{"formula": "Lu₃ScAg₄", "sg": "Im3̄m, no. 229", "xc": "DFT (PBE)", "volume of the conventional unit cell (16 atoms) [Å³]": 353.7}
{"formula": "CeRu2B2", "sg": "Fddd", "xc": "DFT (PBE)", "volume of the conventional unit cell (Z = 8) [Å³]": 587.6}
{"formula": "AuGaSe2", "sg": "P3m1", "xc": "DFT (PBEsol)", "volume of the conventional unit cell [Å³]": 101.3, "number of formula units Z": 1, "volume per atom [Å³]": 25.33}
{"formula": "B2 TiZn", "sg": "Pm-3m", "xc": "r2SCAN meta-GGA", "volume of the conventional unit cell [Å³]": 30.49, "number of formula units Z": 1}